Computed values

## strontium plutonium sulfide Sr₂PuS₄ (Pbam, no. 55)
r2SCAN+rVV10 shifted to the HSE06 gap results
refractive index along the a axis at 589 nm: 2.53
index of refraction for b-polarized light (589 nm): 2.69
nc(589 nm): 2.76

## Cs₄As₂O₅ (Cm, no. 8)
r2SCAN+rVV10 shifted to the HSE06 gap results
refractive index at 589 nm for light polarized at 33° to a: 1.79
index of refraction for b-polarized light (589 nm): 1.83
refractive index (589 nm, 44° from c): 1.88

## C₂H₂BrN₃Zn (P2₁/c, no. 14)
r2SCAN+rVV10 shifted to the HSE06 gap results
refractive index at 589 nm for light polarized at 21° to a: 1.68
index of refraction for b-polarized light (589 nm): 1.70
refractive index (589 nm, 47° from c): 1.79

## In₂NpCl₄F₂ (C2/m, no. 12)
r2SCAN+rVV10 shifted to the HSE06 gap results
refractive index (589 nm, 47° from c): 2.00
index of refraction for b-polarized light (589 nm): 2.12
refractive index at 589 nm for light polarized at 37° to a: 2.18

## MgNiCrO(PO4)2 (Pnma)
r2SCAN+U shifted to the HSE06 gap results
refractive index along the a axis at 589 nm: 1.89
index of refraction for b-polarized light (589 nm): 1.80
nc(589 nm): 2.06

## Cs2Sr(TeO3)2 (R-3m)
r2SCAN shifted to the HSE06 gap results
refractive index at 589 nm (E ⊥ c): 1.88
nc(589 nm): 1.74

## C₁₀H₁₂F₈ (P2₁/c, no. 14)
r2SCAN+rVV10 shifted to the HSE06 gap results
refractive index at 589 nm for light polarized at 47° to a: 1.51
index of refraction for b-polarized light (589 nm): 1.53
refractive index (589 nm, 13° from c): 1.53

## UO₂At (Cmcm, no. 63)
r2SCAN+rVV10 shifted to the HSE06 gap results
refractive index along the a axis at 589 nm: 2.40
index of refraction for b-polarized light (589 nm): 3.30
nc(589 nm): 3.63

## Bi4O4I3Cl (Amm2)
r2SCAN shifted to the HSE06 gap with spin–orbit coupling results
refractive index along the a axis at 589 nm: 3.16
index of refraction for b-polarized light (589 nm): 3.10
nc(589 nm): 2.74

## SiPN₃ (Cc, no. 9)
r2SCAN shifted to the HSE06 gap results
refractive index at 589 nm for light polarized at 6° to a: 1.93
n (λ = 589 nm, E nearly ⊥ ab): 1.95
index of refraction for b-polarized light (589 nm): 2.03

## lithium calcium chromium oxide Li₂CaCrO₄ (I4̄2m, no. 121)
r2SCAN+U shifted to the HSE06 gap results
refractive index at 589 nm (E ⊥ c): 1.93
nc(589 nm): 1.92

## orthorhombic calcium chloride (Pnnm, no. 58)
r2SCAN+rVV10 shifted to the HSE06 gap results
refractive index along the a axis at 589 nm: 1.67
index of refraction for b-polarized light (589 nm): 1.67
nc(589 nm): 1.70
expt.: refractive index 1.52 (at 589 nm, 298 K)

## PbVO3Cl (Pnma)
r2SCAN+rVV10 shifted to the HSE06 gap results
refractive index along the a axis at 589 nm: 2.38
index of refraction for b-polarized light (589 nm): 2.46
nc(589 nm): 2.34

## CsScSnI6 (P312)
r2SCAN+rVV10 shifted to the HSE06 gap results
refractive index at 589 nm (E ⊥ c): 2.31
nc(589 nm): 2.10

## rubidium cadmium chloride Rb₄CdCl₆ (R3̄c, no. 167)
r2SCAN+rVV10 shifted to the HSE06 gap results
refractive index at 589 nm (E ⊥ c): 1.65
nc(589 nm): 1.66
expt.: refractive index 1.58 (at 589 nm)

## calcium plutonium oxide Ca₂PuO₆ (Pnnm, no. 58)
r2SCAN shifted to the HSE06 gap results
refractive index along the a axis at 589 nm: 2.07
index of refraction for b-polarized light (589 nm): 2.20
nc(589 nm): 2.20